Simulation summary

With r²SCAN+U, we obtain for MgV2O5 (Cmcm) (at 600 K) a phonon thermal conductivity of 3.2 W/mK, a lattice thermal conductivity without isotope scattering of 3.3 W/mK, a lattice thermal conductivity of a polycrystal with 100 nm grains of 2.7 W/mK, a lattice thermal diffusivity (D$_{lat}$) of 1.1 mm²/s, an isochoric volumetric heat capacity of 2.97 MJ/(m³ K) and a heat-capacity-weighted mean anharmonic linewidth relative to frequency (%) of 6.2.

With DFT-r2SCAN, we obtain for SrSbO2Cl (Cmcm) (at 300 K) a lattice thermal conductivity along the a axis within a single 100 nm grain of 2.8 W/mK, a κ$_{L}$ along b in a single 100 nm grain of 1.1 W/mK and a lattice thermal conductivity κ$_{L}$ of an individual 100 nm crystallite along the c axis of 6.9 W/mK.

With HSE06 + spin-orbit coupling, we obtain for hole-type charge carriers in RbNaTiO$_{3}$ (C2/c) a thermopower at room temperature for a doping level of 1e+18 cm⁻³ of 734 uV/K, a thermopower at room temperature for a doping level of 1e+19 cm⁻³ of 536 uV/K, a thermopower at room temperature for a doping level of 1e+20 cm⁻³ of 341 uV/K and a thermopower at room temperature for a doping level of 1e+21 cm⁻³ of 164 uV/K.

Calculations on AgCd$_{2}$GaSeS$_{3}$ (Cm) with DFT-r2SCAN yield an electron effective mass m* of 0.15 m_e.

With DFT-r2SCAN, we obtain for melilite-type Y$_{2}$Be$_{2}$SiO$_{7}$ a highest electromechanical coupling k² in the thickness-shear mode of 2.8 %, a maximum e$_{31}$,f of a clamped film of 0.57 C m⁻² and a largest energy harvesting figure of merit e$_{31}$,f²/ε of 3.2 GPa.

With DFT-PBEsol, we obtain for the point defect $\mathrm{Fe_{Zn}}$ in zincblende zinc(II) oxide (substitution level 1/16) (remark: doubtful: the moment doesn't fit the electron count, so bands are partly filled on this k-mesh) a M$_{tot}$ per cell of 4.415 μB and a maximum site-projected spin moment of 3.470 μB.

With r²SCAN shifted to the HSE06 gap, we obtain for KVO$_{2}$(SeO$_{4}$)·3H$_{2}$O (P2$_{1}$) a long-wavelength limit of the optical refractive index n$_{∞}$ of 1.70, an ε$_{∞}$ of 2.88, a 589 nm refractive index of 1.73, a static electronic birefringence of 0.117, an optical birefringence at 589 nm of 0.127 and a V-number of 34.

With r²SCAN+U, we obtain for the (100) surface of BaTm2CoO5 (Pnma) (ending in 2 O over Tm, from the bulk band edges) (remark: 4f levels left out) a surface electron affinity of 1.31 eV.